Computed values

When α-nitrate of potash is calculated with DFT (r2SCAN), the b-axis hole effective mass is 3.8 m₀, the m_h* (∥ c) is 6.2 m₀ and the hole effective mass along the a axis is 42 m₀.

We ran DFT (r2SCAN) on a self-trapped hole (STH) in c-trizirconium tetranitride (remark: no self-trapped carrier was found) and found that its polaron stabilization energy is 0.00 eV.

When a H interstitial in Ba1 O8 P2 Si1 (space group C2/m) is calculated with r2SCAN with HSE06 band edges, the zero-phonon line energy E_ZPL for capture of a hole by the defect with charge -1 is 4.10 eV.

We ran DFT (r2SCAN) on the zirconium iron germanide ZrFe6Ge4 (space group R-3m) and found that its maximum local magnetic moment is 2.72 Bohr magnetons, its net magnetization is 0.00 T, its unsigned degree of spin polarisation at E_F is 0.00 % and its energy advantage of parallel spin alignment over the best alternative arrangement is -14 meV per magnetic atom.

We ran DFT (r2SCAN) on Si substituting for Ga in GaAl3N3P (space group Cm) (1 in 4) and found that its lattice parameter a is 12.19 Å, its cell length b is 3.307 Å, its c-axis length is 5.732 Å, its mean distance between the dopant and its 4 nearest neighbours is 1.862 Å and its relative change in mean atomic volume is -0.254 %.

When the La3Pt–amorphous SiO2 interface is calculated with r2SCAN with HSE06 band edges (remark: a learned potential made the glass; doubtful), the p-type barrier height is 6.207 eV.

We ran phonons alone in PBEsol, with the spins held in order, at 300 K on the manganese cobalt germanide Mn3Co4Ge (space group I4/mmm) and found that its electron MFP for e-ph scattering ℓ_e-ph(300 K) is 6.9 nm and its phonon-limited electrical resistivity at 300 K is 45.10 uOhm cm.

When MgAuF6 (space group C2/c) is calculated with DFT (r2SCAN), the average spin moment m_s per Au site including the moments it induces is 1 Bohr magnetons.

We ran optPBE-vdW on a Hf dopant on a Zr site (site 1 of 2) in zirconium titanium nitride Zr3Ti2N5 (space group C2/m) (1 of 15 replaced) (remark: doubtful: it includes the strain energy of another functional's geometry) and found that its substitutional energy is -0.09 eV.

When a Pd dopant on an Al site in zincblende aluminium phosphide (space group F-43m) is calculated with the study of a defect (r2SCAN, against HSE06's band edges), the formation energy of the defect with the Fermi level at mid-gap, under growth conditions that favour it is 2.55 eV.

When the barium strontium gold phosphide BaSrAuP (space group F-43m) is calculated with r2SCAN+rVV10, the average second-order on-site IFC of Ba atoms is 69 N/m, the average second-order on-site IFC of Sr atoms is 50 N/m, the average second-order on-site IFC of Au atoms is 33 N/m and the average second-order on-site IFC of P atoms is 54 N/m.

When the nickel manganese oxide NiMn3O8 (space group R-3m) is calculated with r2SCAN+SOC, the nickel orbital moment m_orb for S ∥ c is 0.008 Bohr magnetons, the manganese orbital moment m_orb for S ∥ c is -0.015 Bohr magnetons and the μ_orb of Ni (spins ∥ a) is 0.006 Bohr magnetons.